Na(110) on C(111) (diamond structure) was studied in r²SCAN+rVV10 (remark: this method failed its lab check), where its reversible work per unit area to separate the interface into two free surfaces equals 0.85 J m⁻², its interfacial work of adhesion (bounded above by 2γ of the metal) equals 0.53 J m⁻² and its contact angle equals 0 deg. IrAgIn4 intermetallic [I4/mcm] was studied in DFT (r2SCAN), where its mean Bader effective charge QB of Ir equals -1.24 e, its mean Bader effective charge QB of Ag equals -0.22 e and its mean Bader effective charge QB of In equals 0.37 e. Ti4CrPd3 intermetallic [P4/mmm] was studied in DFT (r2SCAN), where its absorption cross section per unit volume of a small sphere in water from 400 to 700 nm equals 15 μm²/μm³ and its absorption cross section per unit volume of a small sphere in water from 700 to 1350 nm equals 5.2 μm²/μm³. Within DFT (LDA), ordered Ga0.5Al0.5As [P3m1] (+1.5% biaxial strain in the (0001) plane, other dimensions held) is found to have a computed band gap Eg of 0.53 eV. YAuBi2 intermetallic [P4/nmm] was studied in PET-OMat-S (machine-learned potential), where its cell volume per atom equals 26.7 Å³ per atom. strontium magnesium antimonide (Sr2Mg2Sb3) [C2/m] (at 600 K) was studied in r²SCAN+rVV10, where its lattice thermal conductivity (kL) equals 1.1 W/(m·K), its κL (isotopically pure) equals 1.1 W/(m·K), its phonon thermal conductivity for a grain size of 100 nm equals 0.93 W/(m·K), its lattice component of thermal diffusivity equals 0.83 mm²/s, its volumetric heat capacity at constant volume equals 1.32 MJ/(m³ K) and its heat-capacity-weighted mean anharmonic linewidth relative to frequency (%) equals 3.0. Ba3La(CN2)2F5 [Cm] was studied in hybrid DFT (HSE06), where its E_form equals -2.42 eV per atom. double perovskite LiSm2OsO6 was studied in DFT (r2SCAN), where its magnitude of the Os spin magnetic moment with spin-orbit coupling, excluding 4f moments equals 1.31 μB. BaNiTe2O8 [R-3] was studied in SevenNet-0 (machine-learned potential), where its Hill shear modulus equals 14.77 GPa, its polycrystalline Young's modulus (Hill) equals 39.47 GPa, its elastic stiffness constant C11 equals 83.54 GPa, its elastic stiffness constant C12 equals 41.57 GPa, its elastic stiffness constant C13 equals 24.90 GPa and its elastic stiffness constant C33 equals 41.90 GPa. calcium iron arsenide (CaFe4As3) [Pnma] was studied in DFT (r2SCAN), where its Fe 3d orbital occupancy per atom equals 6.7, its DOS-weighted average of E − EF over occupied Fe 3d states equals -3.03 eV, its As 4s orbital occupancy per atom equals 1.7, its DOS-weighted average of E − EF over occupied As 4s states equals -11.79 eV, its As 4p orbital occupancy per atom equals 4.2 and its DOS-weighted average of E − EF over occupied As 4p states equals -3.88 eV. Within DFT (r2SCAN), ordered LaGa1.5Al1.5 [Pm] is found to have a La 5d orbital occupancy per atom of 2.4, a DOS-weighted average of E − EF over occupied La 5d states of -1.95 eV, a La 4f orbital occupancy per atom of 0.1, a DOS-weighted average of E − EF over occupied La 4f states of -1.32 eV, a Ga 4s orbital occupancy per atom of 1.1 and a DOS-weighted average of E − EF over occupied Ga 4s states of -5.91 eV. Free holes in aluminum tin sulfide (Al2SnS4) [Cccm] was studied in HSE06 with spin–orbit coupling, where its thermopower S with 1e+18 carriers/cm³ at 900 K equals 621 μV K⁻¹, its thermopower S with 1e+19 carriers/cm³ at 900 K equals 425 μV K⁻¹, its thermopower S with 1e+20 carriers/cm³ at 900 K equals 244 μV K⁻¹ and its thermopower S with 1e+21 carriers/cm³ at 900 K equals 92 μV K⁻¹. Within DFT (r2SCAN), Co2Sb3Te [Pm] is found to have a Fermi-level DOS projected onto Co 3d orbitals (per eV per Co atom) of 0.27, a Fermi-level DOS projected onto Sb 5s orbitals (per eV per Sb atom) of 0.013, a Fermi-level DOS projected onto Sb 5p orbitals (per eV per Sb atom) of 0.19, a Fermi-level DOS projected onto Te 5s orbitals (per eV per Te atom) of 0.008 and a Fermi-level DOS projected onto Te 5p orbitals (per eV per Te atom) of 0.21. Within PET-OMat-S (machine-learned potential), a neutral Mg-on-Ag antisite defect (Mg_Ag) in Mg4La5Ag intermetallic [P4/mmm] (40-atom cell, from the pure elements) is found to have an energy of formation of 0.44 eV. Within r²SCAN+U+rVV10, RbMnSbCl6 [P312] is found to have a hole eff. mass (ab plane) of 32 mₑ and a hole effective mass along the c axis of 29 mₑ. C18H30N4O8S2 [P-1] was studied in r²SCAN+rVV10, where its cell volume per atom equals 8.9 Å³ per atom. YNbB4 [Immm] was studied in DFT (r2SCAN), where its CIE L* equals 77, its a* value equals -2, its color parameter b* equals 6 and its metric chroma C*ab equals 6. Ru4CoNi3 [Imm2] was studied in PET-OMat-S (machine-learned potential), where its E_form equals 0.16 eV per atom. Ti3VMo4 intermetallic [Immm] was studied in DFT (r2SCAN), where its plasma energy equals 5.82 eV, its root mean square (RMS) electron velocity on the Fermi surface equals 4.09 ×10⁵ m/s, its resistivity–mean free path product (ρλ) equals 6.73 ×10⁻¹⁶ Ω m², its ħω_p,min equals 5.37 eV, its largest principal plasma frequency equals 6.17 eV and its resistivity–mean free path product along the best axis equals 6.08 ×10⁻¹⁶ Ω m². Within DFT (r2SCAN), Sc4AsSeS2 [P2/m] is found to have an absorption cross section per unit volume of a small sphere in water from 400 to 700 nm of 22 μm²/μm³ and an absorption cross section per unit volume of a small sphere in water from 700 to 1350 nm of 17 μm²/μm³. Within r²SCAN+U, SrFe4V2O12 [R-3] is found to have a spin-spiral stabilization energy relative to the most stable collinear configuration of 0.0 meV per magnetic atom, an angle away from parallel or antiparallel alignment for the spiral's nearest rotating spins of 0.00 deg and a spin-spiral twist rate q of 0 ° per nm. Within DFT (r2SCAN), VRuRhAl intermetallic [F-43m] is found to have an imaginary part of the interband dielectric function at 3 eV of 27 and an imaginary part of the interband dielectric function at 5 eV of 9.2. amorphous Hf54Si33Al13 oxide was studied in r²SCAN+rVV10 (remark: a learned potential made the glass; this method failed its lab check; its conductivities tend to be low), where its thermal conductivity (Allen-Feldman, 100 K) equals 0.325 W/(m·K), its thermal conductivity (Allen-Feldman, 150 K) equals 0.440 W/(m·K), its thermal conductivity (Allen-Feldman, 200 K) equals 0.524 W/(m·K), its thermal conductivity (Allen-Feldman, 250 K) equals 0.586 W/(m·K), its thermal conductivity (Allen-Feldman, 400 K) equals 0.696 W/(m·K) and its thermal conductivity (Allen-Feldman, 500 K) equals 0.733 W/(m·K). A neutral thorium antisite on the barium site in BaThP₂O₈ [C2/c] (supercell size: 48 atoms) was studied in hybrid DFT (HSE06), where its average outward movement of the atoms coordinating the defect site equals -0.021 Å and its maximum atomic displacement in the host lattice equals 0.284 Å. BaOsO3 [Pm-3m] was studied in DFT (r2SCAN), where its reflectance dip wavelength equals 500 nm and its dip reflectance equals 8 %. Sr3Zn3Si [C2/m] was studied in DFT (r2SCAN), where its Zn 3d orbital occupancy per atom equals 10, its DOS-weighted average of E − EF over occupied Zn 3d states equals -7.34 eV, its Si 3p orbital occupancy per atom equals 4.2 and its DOS-weighted average of E − EF over occupied Si 3p states equals -2.29 eV. Within DFT (r2SCAN), Pd8Au2In intermetallic [C2/m] is found to have a Fermi-level DOS projected onto Pd 4d orbitals (per eV per Pd atom) of 0.94, a Fermi-level DOS projected onto Au 5d orbitals (per eV per Au atom) of 0.22, a Fermi-level DOS projected onto In 5s orbitals (per eV per In atom) of 0.071 and a Fermi-level DOS projected onto In 5p orbitals (per eV per In atom) of 0.16. Within DFT (r2SCAN), the (10-14) surface of barium indium nitride (Ba6In5N) [R-3c] (Ba termination above Ba and 2 In) is found to have a surface energy of 0.48 J m⁻². Within hybrid DFT (HSE06), the (10-10) 2H-BaMnO3 surface [P6_3/mmc] (Ba termination above O, from the bulk band edges) is found to have a surface electron affinity χ of 1.37 eV. Within PET-OMat-S+D3(BJ) (machine-learned potential), Ba5Se4Te [I4/m] (remark: without LO-TO splitting) is found to have a highest Γ-point phonon frequency of 135 cm-1. A neutral Al vacancy in YCu4Al8 [I4/mmm] (site 8j at 0.28 0.5 0, Al-rich) was studied in DFT (r2SCAN), where its formation energy of the unrelaxed defect equals 0.85 eV and its total magnetic moment change ΔM equals 0.0 μB. Cd2ZnSe2Te [Imm2] was studied in DFT (r2SCAN), where its computed band gap Eg equals 0.96 eV.